DFT results

## NiAsTe (space group Pmn21), on the lattice of NiAsSe
PBEsol+DMFT results
electronic specific heat coefficient C<sub>el</sub>/T: 3.777 mJ/(mol K²)

## InVNbC (space group P-3m1, trigonal)
PBEsol+DMFT results
electronic specific heat coefficient C<sub>el</sub>/T: 7.920 mJ/(mol K²)